Simulation summary

At the WC level, ZrK$_{2}$O$_{3}$ [Cmmm] shows a conventional cell volume of 188.7 Å³, a number of atoms in the cell of 12 and a volume per atom of 15.72 Å³.
According to PBE+U, Mn7SnO12 [R-3] has a conventional cell volume (hexagonal axes) of 643.8 Å³ and a number of formula units Z of 3.
At the DFT-PBE level, In$_{2}$PSb [P3m1] shows a conventional cell volume of 126.2 Å³ and a number of formula units Z of 1.
At the DFT-r2SCAN level, Zn$_{2}$Ca [P6$_{3}$/mmc] shows a conventional cell volume of 232.9 Å³ and a number of atoms in the cell of 12.
According to DFT-PBE, Cr$_{2}$CdS$_{4}$ thiospinel has a conventional cell volume (56 atoms) of 1098 Å³ and a volume per atom of 19.60 Å³.
According to DFT-PBEsol, face-centered cubic Li has a conventional cell volume (4 atoms) of 80.13 Å³.
According to r²SCAN+rVV10, GaAl2Te3 [C2/m] has a conventional cell volume (Z = 4) of 747.4 Å³ and a volume per atom of 31.14 Å³.
According to DFT-PBE, Pb3ZrTi2O9 [P4mm] (remark: doubtful: it relaxed to a cell whose proportions differ from the given one's by over 8%) has a conventional cell volume (15 atoms) of 215.8 Å³ and a volume per atom of 14.39 Å³.
At the optB86b-vdW level, MoWS$_{4}$ [P$\bar{3}$m1] shows a conventional cell volume (12 atoms) of 215.1 Å³.
According to DFT-r2SCAN, ZrSrO$_{3}$ [C2/m] has a conventional cell volume of 306.7 Å³ and a number of atoms in the cell of 20.
At the DFT (LDA) level, CrGe [P2$_{1}$3] shows a conventional cell volume (8 atoms) of 100.4 Å³ and a volume per atom of 12.56 Å³.
According to DFT-PBEsol, Zn$_{3}$Mg$_{3}$S$_{4}$Te$_{2}$ [P3m1] has a conventional cell volume (Z = 1) of 285.7 Å³.
At the DFT-PBEsol level, Al$_{2}$Ga$_{3}$P$_{4}$As [Cm] shows a conventional cell volume of 414.6 Å³ and a number of formula units Z of 2.
At the DFT-PBEsol level, Ru$_{4}$GeSi$_{3}$ [R3] shows a conventional cell volume (hexagonal axes, 24 atoms) of 316.7 Å³ and a volume per atom of 13.19 Å³.
At the DFT-r2SCAN level, RuBa$_{2}$O$_{5}$ [I4mm] shows a conventional cell volume (16 atoms) of 278.9 Å³.
According to PET-OMat-S+D3(BJ) (machine-learned potential), AlScIn2N4 [C2/m] has a conventional cell volume (16 atoms) of 179.8 Å³ and a volume per atom of 11.23 Å³.
At the DFT-HSE06 level, Ta$_{15}$PbBaO$_{32}$ [R3] shows a conventional cell volume (hexagonal axes) of 1878 Å³ and a number of atoms in the cell of 147.
According to PBE+D3(BJ), TaBiS$_{2}$Se$_{2}$ [Cm] has a conventional cell volume (12 atoms) of 287.0 Å³ and a volume per atom of 23.92 Å³.
According to DFT-r2SCAN, Sn$_{2}$TiCd$_{9}$Na$_{6}$O$_{18}$ [C2] has a conventional cell volume of 899.3 Å³, a number of formula units Z of 2 and a volume per atom of 12.49 Å³.
At the DFT-r2SCAN level, scheelite-type W$_{2}$YbNaO$_{8}$ [I$\bar{4}$] shows a conventional cell volume (24 atoms) of 295.4 Å³ and a volume per atom of 12.31 Å³.
According to HSE06+D3(BJ), IrCrTe [Cmcm] has a conventional cell volume (12 atoms) of 220.3 Å³.
According to MACE-MPA-0 (machine-learned potential), CdRb$_{2}$GeS$_{4}$ [I$\bar{4}$] has a conventional cell volume (16 atoms) of 468.8 Å³ and a volume per atom of 29.30 Å³.
At the DFT-r2SCAN level, PtPdRb$_{2}$ [P2$_{1}$/m] shows a conventional cell volume of 269.3 Å³ and a number of atoms in the cell of 8.
According to DFT-PBEsol, SrSiF [R$\bar{3}$m] has a conventional cell volume (hexagonal axes) of 354.7 Å³ and a number of formula units Z of 6.